| formula | space group | functional | DOS at E$_F$ [per eV per atom] |
|---|---|---|---|
| ZrRhSn | P$\bar{6}$2m | r²SCAN | 0.22 |
| ordered Hf$_{0.5}$Zr$_{0.5}$CuGa | P$\bar{6}$m2 | r²SCAN | 0.22 |
| MgIn4 | C2 | r²SCAN | 0.43 |
| La2YAlO | P4/mmm | r²SCAN | 0.69 |
| Ti$_3$CrNi$_{12}$ | P4/mmm | r²SCAN | 0.57 |
| AgBi$_4$S$_7$ | Cm | r²SCAN+rVV10 | 0.36 |
| SrFeSn$_3$ | I4mm | r²SCAN | 0.58 |
| Sc3RhAl3Sn2 | P-62m | r²SCAN | 0.30 |
| Ta3Al2N | P4132 | r²SCAN | 0.26 |
| LaNiZn$_2$Ga | P4/mmm | r²SCAN | 0.25 |
| VWNiIr | Pmmm | r²SCAN | 0.53 |
| Y$_3$MoC$_3$ | Cmcm | r²SCAN | 0.34 |
| YIr2Al2 | P4/nmm | r²SCAN | 0.41 |
| Zr$_5$AuIn$_4$ | P4/mmm | r²SCAN | 0.55 |
| Ta$_4$CuGe | I422 | r²SCAN | 0.51 |
| Ni$_4$Rh | I4/mmm | r²SCAN | 1.11 |
| La$_2$Pd$_4$AuP$_3$ | P$\bar{4}$m2 | r²SCAN | 0.49 |
| Ti$_2$FeNi | P4/mmm | r²SCAN | 0.87 |
| CoRhSi | P4/nmm | r²SCAN | 0.38 |
| V$_2$Rh$_3$Ir$_3$ | Pmmm | r²SCAN | 0.45 |
| Nb3SiB | Cmcm | r²SCAN | 0.31 |
| Hf$_3$CoRu$_2$ | P4/mmm | r²SCAN | 0.38 |
| ScTi2InC | P4/mmm | r²SCAN | 0.49 |
| W2Co3Si | P63/mmc | r²SCAN | 0.88 |
| Sc$_4$O | Pm$\bar{3}$m | r²SCAN | 0.60 |
| Mg$_5$Pt$_6$Sn | Cmmm | r²SCAN | 0.21 |
| Nb$_2$Ni$_9$Cu | P4/mmm | r²SCAN | 0.43 |
| W2NiB2 | Immm | r²SCAN | 0.29 |
| Hf$_2$CrPt$_9$ | P4/mmm | r²SCAN | 0.67 |
| Hf6AlBi2 | P-62m, no. 189 | r²SCAN | 0.18 |
| BiMoO$_4$ | Cmcm | r²SCAN+U | 0.088 |
| La$_5$Sn$_2$OSe | P4/mmm | r²SCAN+rVV10 | 0.61 |